Simulation summary

We ran r²SCAN+rVV10 on Al0.65Y0.27Si0.08O1.3N0.16 glass (remark: a learned potential made the glass) and found that its density is 3.726 g/cm³, its Young's modulus is 135.683 GPa, its mean coordination of the cations is 4.877, its mean bond length is 1.981 Å and its formation energy is -3.152 eV/atom. We ran r2SCAN meta-GGA on ScMgAg4 (Cmmm) and found that its unscreened plasma energy of free electrons is 5.29 eV, its least unscreened plasma energy over polarisations is 5.11 eV, its lowest plasmon is 9.31 eV, its plasmonic quality −ε1/ε2 at 633 nm is 0.16, its sunlight absorbed by an opaque piece is 40 % and its daylight through a 10 nm film is 33 %. When Mg on Cu's site in BaCu2O2 (I41/amd) (in the growth that favours it most) is calculated with r²SCAN with HSE06 band edges, the formation energy with Fermi level in mid gap is 2.46 eV. We ran r²SCAN+rVV10 with HSE06 band edges on Fm-3m Rh(111) on P-3m1 Ge2Sb2Te5(0001) (remark: this method failed a lab check: a barrier's change between two metals on one substrate) and found that its electron barrier is 0.10 eV and its hole barrier is 0.23 eV. When Ba2La3Sn4 (P21/c) is calculated with r2SCAN meta-GGA, the electrons per atom (filled shells, Ba 5p) is 6.0, the band centre from the Fermi level (filled shells, Ba 5p) is -14.08 eV, the electrons per atom (filled shells, La 5d) is 2.1, the band centre from the Fermi level (filled shells, La 5d) is -1.85 eV, the electrons per atom (filled shells, La 4f) is 0.1 and the band centre from the Fermi level (filled shells, La 4f) is -1.22 eV. When Si0.53Mg0.39B0.08O1.01N0.37 glass is calculated with r²SCAN+rVV10 (remark: a learned potential made the glass), the harmonic heat capacity (500 K) is 1.03 J/(g K) and the harmonic heat capacity (600 K) is 1.09 J/(g K). When LuIrSi3 (I4mm, No. 107) is calculated with vdW-DF-cx, the volume is 17 Å³/atom. When Ge on La's site next to Zr on La's site in hexagonal La2O3 (P-3m1) is calculated with HSE06 hybrid DFT, the binding energy (positive if they attract) (Fermi level at mid-gap) is 0.30 eV and the binding energy (positive if they attract) (Fermi level at the conduction band's bottom) is -0.24 eV. When Np(PO4)F (P2_1/c, No. 14) is calculated with r2SCAN meta-GGA, the mean electron mass is 14.00 m_e. We ran r²SCAN+rVV10 on C3H2N6O2 (P2_12_12_1, No. 19) and found that its electron density of states mass is 19 m_e, its effective density of conduction states at 300 K is 2e+21 per cm³, its distance to the next conduction band is 0.00 eV, its hole mass is 48 m_e, its hole density of states mass is 25 m_e and its effective density of valence states at 300 K is 3.1e+21 per cm³. We ran r²SCAN+rVV10 on Mn2VTe5 (C2/m, No. 12) and found that its largest atomic moment is 3.91 μB, its magnetisation is 0.50 T, its size of the spin polarisation at Fermi level is 80 % and its lead of parallel spins over the best other order is 46 meV per magnetic atom. We ran r2SCAN meta-GGA on Zr3Ga5 (Cmcm, No. 63) and found that its highest phonon energy is 32 meV. When Ca2Mg6In3 (P-62m, No. 189) is calculated with r2SCAN meta-GGA, the nearest neighbours (Mg–In) is 2.85 Å and the nearest neighbours (Ca–Mg) is 3.51 Å. We ran r2SCAN meta-GGA on aluminium monoxycarbide (I-42d, No. 122) (T = 600 K) and found that its frequency below which heat is carried (50%) is 172 cm-1 and its frequency below which heat is carried (90%) is 348 cm-1. We ran r2SCAN meta-GGA on ZrNb3Ru4 (Pmmm) and found that its mean Bader charge (Zr) is 1.55 e, its mean Bader charge (Nb) is 1.13 e and its mean Bader charge (Ru) is -1.23 e. We ran r²SCAN + SOC on gallia (R-3, No. 148) and found that its valence spin splitting is 0.00 meV, its valence spin splitting coefficient α is 0.00 eV Å, its conduction spin splitting is 0.00 meV and its conduction spin splitting coefficient α is 0.00 eV Å. When AlB2-type scandium diboride (uniaxial strain ε = +1.5% along [0001]) is calculated with r2SCAN meta-GGA, the density of states within about 0.2 eV of the Fermi level is 0.291 states/eV per atom, the mean Fermi velocity is 6.254 10⁵ m/s, the energy relative to the unstrained cell is 2.730 meV/atom and the uniaxial stress, positive in tension is 5.621 GPa. We ran r2SCAN meta-GGA on In2AlGaSe4 (P1, No. 1) (under biaxial strain of -1.6% in the (010) plane) and found that its computed smallest direct gap is 1.016 eV. When EuAl2Ge (Pnma, No. 62) is calculated with r2SCAN meta-GGA, the energy of formation is -0.5 eV/atom. When CoV3(PO4)4 (P1, No. 1) is calculated with r²SCAN+U, the bulk modulus is 55 GPa. When ScTi2SnN (P4/mmm, No. 123) is calculated with r2SCAN meta-GGA, the net moment is 0.0 μB/atom. We ran r2SCAN meta-GGA on Sr2RhPdSn4 (Amm2) and found that its states at the Fermi level is 0.39 per eV per atom. We ran r²SCAN shifted to the HSE06 gap on Ag3Mg2F7 (I4/mmm, No. 139) and found that its onset of direct absorption at 1 per μm is 4.40 eV, its computed onset above band gap is 0.80 eV, its onset of direct absorption at 10 per μm is 6.26 eV, its direct absorption at 589 nm is 0.00 per μm and its efficiency of an ideal solar cell 0.5 μm thick by direct absorption is 0.0 %. We ran r²SCAN + SOC on n-type carriers in B2 HfRu (Pm-3m, No. 221) (remark: The undoped crystal's own electrons and holes change the coefficient by 10 μV/K or more up to 10²¹ per cm³ at 300 K, up to 10²¹ at 600 K and up to 10²¹ at 900 K, and the second set's often at heavier doping and lower temperature too. Those values, of which some even have their sign reversed, hang on the overlap, and on giving electrons and holes the same relaxation time) and found that its Seebeck coefficient at 300 K (doping 1e+18 per cm³) is 5 μV/K, its Seebeck coefficient at 300 K (doping 1e+19 per cm³) is 5 μV/K, its Seebeck coefficient at 300 K (doping 1e+20 per cm³) is 5 μV/K and its Seebeck coefficient at 300 K (doping 1e+21 per cm³) is 3 μV/K.